Computed values

Crystal; Symmetry; System; measured; Theory; Remark; Result
Pd3In; Fm-3m; on the lattice of Pd3Al; -; PBEsol+DMFT; -; Sommerfeld coefficient 3.068 mJ/(mol K²)
Mg3 Ni1 Y10; No. 194; -; -; DFT-r2SCAN; -; "distance to the convex hull 19 meV/atom; atomisation energy per atom 3.74 eV per atom; D(EF) 1.03 per eV per atom; band-structure Sommerfeld coefficient γ_band 34.0 mJ/(mol K²); calculated density 4.12 g/cm3"
Ba4 Fe1 O12 Os2 Sr1; No. 12; -; -; HSE06, harmonic; -; "HSE06 vibrational entropy S_vib at 298 K 534 J/(mol K); upper-to-lower edge frequency ratio of the lowest phonon band gap (HSE06, 1 if no gap) 1.06; HSE06 highest zone-center phonon frequency without the non-analytical correction 828 cm^-1; HSE06 imaginary soft-mode frequency (most negative value, 0 if none) 0 cm^-1; lowest zone-center optical phonon frequency (HSE06, imaginary shown as negative) 45 cm^-1; HSE06 mean phonon frequency ⟨ω⟩ 292 cm^-1"
Zn-substituted Ni3Sn4 (6 of 12 Sn sites); -; -; -; DFT-r2SCAN; it fails the test of stability; "volume change vs. the unreacted elements -9.31 %; heat of formation (ΔH_form) -0.202 eV/atom; reaction energy for formation from competing phases 0.045 eV/atom"
Ge2 Ti8 V1; No. 12; -; -; DFT-r2SCAN; -; "distance to the convex hull 97 meV/atom; atomisation energy per atom 4.81 eV per atom; D(EF) 0.81 per eV per atom; band-structure Sommerfeld coefficient γ_band 21.0 mJ/(mol K²); calculated density 5.24 g/cm3"
ordered Hf0.5Ti0.5N; No. 123; -; -; DFT-r2SCAN; -; "distance to the convex hull 46 meV/atom; atomisation energy per atom 7.04 eV per atom; D(EF) 0.40 per eV per atom; band-structure Sommerfeld coefficient γ_band 1.88 mJ/(mol K²); calculated density 9.90 g/cm3; formation energy with SOC -1.883 eV per atom"
In1 Pt2 U2; No. 127; -; Sommerfeld coefficient 850 mJ/(mol K²) (U3Si2 type); DFT-r2SCAN; -; "distance to the convex hull 0.0 meV/atom; atomisation energy per atom 5.74 eV per atom; D(EF) 1.02 per eV per atom; band-structure Sommerfeld coefficient γ_band 12.00 mJ/(mol K²); calculated density 14.41 g/cm3; formation energy with SOC -0.803 eV per atom"
Fe5 Ga7; No. 107; -; -; PBEsol+DMFT; -; Sommerfeld coefficient 152.5 mJ/(mol K²)
huntite-type dysprosium aluminum borate (DyAl3(BO3)4); -; -; -; harmonic phonons in HSE06 (as a correction to r2SCAN's); -; "HSE06 vibrational entropy S_vib at 298 K 236 J/(mol K); heat capacity at 298 K in the harmonic approximation (HSE06) 290 J/(mol K); upper-to-lower edge frequency ratio of the lowest phonon band gap (HSE06, 1 if no gap) 1.14; HSE06 highest zone-center phonon frequency without the non-analytical correction 1369 cm^-1; HSE06 imaginary soft-mode frequency (most negative value, 0 if none) 0 cm^-1; lowest zone-center optical phonon frequency (HSE06, imaginary shown as negative) 75 cm^-1"
Ge4 Ta1 V1; No. 2; -; -; PBEsol+DMFT; -; Sommerfeld coefficient 5.790 mJ/(mol K²)
SrMn3(P2O7)2; P21/c; -; -; r2SCAN+U; -; "vibrational entropy at 50 K 24 J/(mol K); vibrational entropy at 100 K 99 J/(mol K); vibrational entropy at 200 K 255 J/(mol K); vibrational entropy at 298 K 387 J/(mol K); vibrational entropy at 600 K 684 J/(mol K); vibrational entropy at 1000 K 939 J/(mol K)"
B3 C2 Ta5; No. 63; -; -; a learned potential, harmonic, on a structure that the potential relaxed and DFT didn't; -; "first phononic band gap edge ratio from a machine-learned interatomic potential (upper/lower, 1 when there is no gap) 1.7; ZPE (MLIP) 70.1 meV/atom; MLIP vibrational entropy S_vib at 298 K 200 J/(mol K)"